ZrP in Fm-3m, no. 225 / r2SCAN / cell volume 148.2 Å³ / number of formula units Z 4